Task: estimate the HISS result for Sr2Sb2O5 in C2/m.
Answer: atomic volume 18.9 Å³ per atom

Q: What does HSE06 give for NaLi2AgI4 in I-42m?
A: The atomic volume is 36.5 Å³ per atom.

Task: estimate the HSE06 result for P substituting for O in RaPdO2 in Cmcm (1 in 16).
Answer: a 6.053 Å, unit cell dimension b 9.431 Å, cell length c 5.412 Å, mean dopant-site bond length (CN = 2) 2.240 Å and lattice volume change on a per-atom basis 3.335 %

Task: estimate the r2SCAN with HSE06 band edges result for a Li-on-Cu antisite defect in LiCuO in I4/mmm (in the growth that favours it most).
Answer: defect formation energy at the valence band maximum (q = 0) 0.36 eV

Q: What does r2SCAN+rVV10 give for Y8P3Te3Se in R-3m?
A: The DOS at the Fermi level (SOC included) is 0.38 per eV per atom.

Task: estimate the r2SCAN0 result for calcium ferrite-type CaAl2O4 in Pnma.
Answer: calculated direct band gap 7.94 eV, crystal density 4.06 g cm⁻³ and decomposition energy (negative if stable) 37 meV per atom
Experimentally, CaAl2O4 (orthorhombic) has a density of 2.98 g/cm³ (single crystal).

Q: What does PET-OMat-S (machine-learned potential) give for a neutral Hf-on-vanadium antisite defect in ordered Hf0.5Zr0.5V2 in F-43m (24-atom cell, from the pure elements)?
A: The E_f is 0.69 eV.

Task: estimate the r2SCAN result for In2Ti6Si2O(PO4)12 in R-3.
Answer: Vzz(In) 1.57 ×10²¹ V/m², indium electric field gradient (EFG) asymmetry parameter 0.00, magnitude of e²qQ/h at the In site 29.4 MHz, highest In NQR frequency 4.89 MHz, Vzz(Si) 0.028 ×10²¹ V/m² and silicon electric field gradient (EFG) asymmetry parameter 0.00

Q: What does PBEsol+DMFT give for Fe6Mn5Ni in Immm?
A: The maximum dynamically screened moment of a d shell in the paramagnetic state is 1.051 Bohr magnetons, the maximum equal-time d-shell moment is 2.306 Bohr magnetons and the quasi-particle mass in units of the bare band mass is 2.012.

Q: What does r2SCAN give for MnZnGa2 in P4/mmm?
A: The E_f is -0.12 eV atom⁻¹.

Task: estimate the r2SCAN+U+rVV10 result for Sr2MnCl6 in P21/c.
Answer: conduction-band density-of-states effective mass 3.8 m_e, NC (300 K) 1.9e+20 cm^-3, gap to the next-higher conduction band in the same spin channel 0.16 eV, hole effective mass 29 m_e, DOS effective mass m*_DOS (holes) 15 m_e and effective valence band density of states (300 K) 1.4e+21 cm^-3

Q: What does r2SCAN+rVV10 give for P63mc BeO(11-20) on Fd-3m Ge(100)?
A: The ideal work of separation (W_sep) is 0.425 J/m^2, the closest atomic contact across the interface is 2.25 Å and the interfacial dipole is -0.505 eV.

Task: estimate the r2SCAN+rVV10 result for glassy As13Sb31Se56 (at.%) (remark: a learned potential made the glass; this method failed its lab check; its conductivities tend to be low).
Answer: κAF at 300 K 0.163 W/m·K and thermal diffusivity D at T = 300 K 0.123 mm²/s

Q: What does r2SCAN give for the Al2O3–Cu3Sb interface (remark: a learned potential made the glass)?
A: The Φm,vac (separated metal slab) is 4.444 eV and the work of adhesion Wad for rigid separation is 0.360 J/m^2.

Task: estimate the r2SCAN result for Na2W2O7 in Cmc21.
Answer: Froehlich coupling parameter of the electron polaron 5.03, e⁻ polaron binding energy 335 meV and average energy of the polar longitudinal-optic modes 65 meV

Task: estimate the HSE06+SOC result for the SiGe (Ge fraction 0.21875)/SiGe (Ge fraction 0.6875) heterojunction on Si0.3125Ge0.6875(001).
Answer: band offset CBM(second layer) − CBM(first layer) 0.445 eV, band offset VBM(first layer) − VBM(second layer) -0.259 eV, calculated energy gap of the first layer 0.746 eV and calculated energy gap of the second layer 0.931 eV

Task: estimate the HSE06 result for ZnSeO3·H2O in P21/c.
Answer: calculated direct band gap 5.93 eV and calculated electronic band gap Eg with SOC included 5.89 eV

Q: What does HSE06 give for a H interstitial in AlN?
A: The metastable donor level (1+/0) above Ev is 4.07 eV, the metastable donor level (1+/0) below Ec is 1.53 eV, the metastable acceptor level (0/1-) above Ev is 2.39 eV and the metastable acceptor level (0/1-) below Ec is 3.20 eV.

Q: What does r2SCAN+SOC give for UNi4Zn in F-43m (+2.4% biaxial strain in the (001) plane)?
A: The density of states N(E) averaged over approximately EF ± 0.2 eV is 1.264 states/eV per atom, the ΔE vs. the undeformed cell is 10.45 meV per atom and the mean in-plane stress σ∥ (positive = tensile) is 5.085 GPa.

Task: estimate the r2SCAN result for CoRu2Al3 in P4/mmm.
Answer: reflectivity (450 nm) 37 %, reflectivity (550 nm) 43 %, reflectivity (633 nm) 47 % and reflectivity (650 nm) 48 %

Task: estimate the r2SCAN result for Mn3Pt4Al in I4/mmm.
Answer: Mn–Pt nearest-neighbor distance 2.66 Å and Pt–Al nearest-neighbor distance 2.66 Å

Task: estimate the r2SCAN result for CoPt2 in I4/mmm.
Answer: ⟨ε2^inter⟩ (800–2500 nm) 54

Task: estimate the DD-RSH-CAM result for O-site H in C-type Dy2O3 (remark: further charges may be stable; 4f levels left out).
Answer: transition level (1+/1-) above Ev 5.92 eV and transition level (1+/1-) below Ec 0.99 eV

Task: estimate the r2SCAN+SOC result for Pt-site Ag (next to 3 Ca, 4 Pt, 3 Sn and 1 Y) in CaYPt4Sn2 in P-6m2 (1 in 16).
Answer: density of states N(E) averaged over approximately EF ± 0.4 eV 0.451 states/eV per atom

Task: estimate the r2SCAN result for a half-Heusler MgNiBi(110) slab (terminated by MgNiBi over MgNiBi).
Answer: work function Φ 4.21 eV

Task: estimate the derived from AMSET without the carriers' screening of phonons (r2SCAN's bands fitted to HSE06's, with spin-orbit coupling), and from the phonons' Boltzmann equation (r2SCAN+rVV10) result for Cd3Te2Se in Cc (temperature: 600, bands: hse06, carriers: holes, doping: 19).
Answer: peak p-type ZT at 600 K with the lattice thermal conductivity scaled from 300 K 0.326

Q: What does r2SCAN give for Gd2IrAl4Ge2 in I4/mmm?
A: The average atomic basin volume of gadolinium from Bader analysis is 19.1 Å3, the average atomic basin volume of iridium from Bader analysis is 41.3 Å3, the average atomic basin volume of aluminum from Bader analysis is 8.3 Å3 and the average atomic basin volume of germanium from Bader analysis is 31.1 Å3.

Task: estimate the r2SCAN+U+rVV10 result for BaMoCl6 in R-3.
Answer: effective valence band density of states (300 K) 2.1e+20 cm^-3, splitting between the top valence band and the next same-spin band 0.11 eV and splitting between the highest spin-up and highest spin-down valence states 0.70 eV

Task: estimate the r2SCAN result for a film of RuAl on InP (110).
Answer: specific interface energy γi 0.85 J/m^2

Task: estimate the vdW-DF3-opt2 result for PtAs2 in Pa-3.
Answer: c33 302 GPa, c44 69.8 GPa and c66 69.8 GPa

Q: What does r2SCAN shifted to the HSE06 gap give for monoclinic ScOF in P21/c?
A: The index of refraction for 589 nm light polarized perpendicular to the bc-plane is 1.77, the index of refraction along c at a wavelength of 589 nm is 1.86 and the b-axis refractive index at 589 nm is 1.88.

Q: What does r2SCAN+rVV10 give for a Th3BiSb3(21-31) slab in R3c?
A: The surface energy is 1.16 J/m^2.